cubic CdSe(100) covered by InGaAs2(001) [zincblende (100)], fit 4
functional: r2SCAN+rVV10
smallest atom-to-atom distance between the two slabs: 2.59 Å

orthorhombic CuTe
functional: PBEsol with spin–orbit coupling
superconducting gap Δ: 0.097 meV
relative spread of the superconducting gap: 240 %
λL: 47 nm
superconducting coherence length: 1100 nm
electronic specific heat coefficient γ including electron-phonon enhancement: 2.5 mJ/(K² mol of formula units)
spin-summed Fermi-level DOS: 0.35 per eV per atom

Hf3NbZn8 (space group R3m)
functional: DFT (r2SCAN)
DOS(EF) (with SOC): 0.49 per eV per atom
cohesive energy with SOC: 3.28 eV/atom

pyrite-type RhO2
functional: DFT (r2SCAN)
CIELAB lightness: 59
a* coordinate in CIELAB color space: 0.00
yellowness (b*): -4
chroma (C*ab): 4

LuSF (space group R-3m)
functional: hybrid DFT (HSE06)
calculated electronic band gap: 3.4 eV

Y2CoAuC (space group P4/mmm)
functional: DFT (r2SCAN)
mean atoms-in-molecules (AIM) charge on Y: 1.77 e
mean atoms-in-molecules (AIM) charge on Co: -0.13 e
mean atoms-in-molecules (AIM) charge on Au: -1.69 e
mean atoms-in-molecules (AIM) charge on C: -1.71 e

Cd(0001) coating on ZrSi(210)
functional: r2SCAN+rVV10
reversible work per unit area to separate the interface into two free surfaces: 1.38 J m-2
Wad (capped at 2γ_metal): 0.92 J m-2
angle of contact: 0 °
equilibrium interfacial distance d0: 2.30 Å

Y3NiHg2In3 (space group P-62m)
functional: DFT (r2SCAN)
plasma frequency ωp: 3.28 eV
root mean square (RMS) electron velocity on the Fermi surface: 4.83 ×10⁵ m/s
ρ0λ product: 23.1 ×10⁻¹⁶ Ω m²
ωp,min: 1.98 eV
maximum plasma frequency: 4.94 eV
ρ0λ along the best axis: 10.3 ×10⁻¹⁶ Ω m²

Ba3ScRhO6 (space group R-3c), T = 300 K
functional: DFT (r2SCAN)
phonon frequency at which cumulative κ_lat reaches 50% of the total: 63 cm⁻¹
phonon frequency at which cumulative κ_lat reaches 90% of the total: 228 cm⁻¹

HfPdSi (space group Pnma)
functional: DFT (r2SCAN)
modulus of elasticity in shear: 101 GPa
Young modulus: 256 GPa

NaNbS6 (space group Cc), T = 300 K
functional: DFT (r2SCAN)
cubic anharmonicity of the forces at classical thermal amplitudes as a percentage of the harmonic term: 17
percentage contribution of four-phonon processes to the scattering of heat-carrying phonons: 17
Wigner coherence term as a percentage of total κL: 15

BaSb2O6 (space group C2/m)
functional: HISS
effective mass of electrons: 0.45 m_0

RbPmMgBr6 (space group P-31c)
functional: hybrid DFT (HSE06)
remark: 4f levels left out
calculated electronic band gap: 5.4 eV

PrBi2O4Cl (space group P4/mmm)
functional: r2SCAN with spin–orbit coupling
S_undoped(900 K) with DOS scattering: -859 μV K⁻¹

Ca2Ni3Si2 (space group C2/m)
functional: DFT (r2SCAN)
g(EF): 0.49 per eV per atom

BaZn(SeO4)2 (space group R-3), holes
functional: r2SCAN with spin–orbit coupling
remark: The holes are so heavy that they may hop rather than move in bands, which the calculation assumes
maximum PF/τ at room temperature: 22 ×10¹⁰ W/(m K² s)
maximum PF/τ at 600 K: 23 ×10¹⁰ W/(m K² s)
maximum PF/τ at 900 K: 22 ×10¹⁰ W/(m K² s)

BaAsSe3 (space group P21/c)
functional: r2SCAN+rVV10
vib. free energy (50 K): 23 meV atom⁻¹
vib. free energy (100 K): 17 meV atom⁻¹
vib. free energy (200 K): -10 meV atom⁻¹
vib. free energy (298 K): -48 meV atom⁻¹
vib. free energy (600 K): -209 meV atom⁻¹
vib. free energy (1000 K): -481 meV atom⁻¹

WO2F2 (space group Cmcm), T = 600 K
functional: r2SCAN+rVV10
a-axis κph within one 100 nm crystallite: 4.6 W/mK
lattice contribution to the thermal conductivity along b within one grain of size 100 nm: 4.5 W/mK
c-axis lattice thermal conductivity of a single 100 nm grain: 0.90 W/mK

MgMnAu2 (space group Fm-3m), (110)-oriented surface, 6.8 Å slab
functional: hybrid DFT (HSE06)
near-Fermi-level density of states (DOS, window half-width ≈ 0.2 eV): 0.335 states/eV per atom
largest local spin magnetic moment μ_spin: 4.617 Bohr magnetons

NiV2Te4 (space group C2/m)
functional: DFT-PBEsol
lowest zone-center optical phonon frequency (negative if imaginary): 63.42 cm⁻¹

Cu12Ga3Ge (space group Pmm2), (010)-oriented surface, slab: large
functional: BEEF-vdW, on RPBE's structures
BEEF-vdW-computed energy of adsorption for COOH: -0.11 eV
BEEF-vdW-computed energy of adsorption for HCOO: -1.04 eV
E_ads(COOH) − E_ads(HCOO) (BEEF-vdW): 0.93 eV

Zr2Co2Zn (space group P4/mbm)
functional: DFT (r2SCAN)
net magnetization: 0.0 μB/atom

In2SnSe (space group I-42d), at 600 K
functional: r2SCAN+rVV10
κph: 1.7 W/mK
isotopically pure lattice thermal conductivity: 1.7 W/mK
κ_lat (grain size 100 nm): 1.1 W/mK
thermal diffusivity of the lattice: 1.4 mm²/s
isochoric heat capacity Cv: 1.26 MJ/(m³ K)
anharmonic linewidth/frequency (heat-capacity-weighted, %): 5.1

Ba2VBr6 (space group P21/c)
functional: r2SCAN+U+rVV10
nearest-neighbour bond length d(V–Br): 2.63 Å
nearest-neighbour bond length d(Ba–Br): 3.24 Å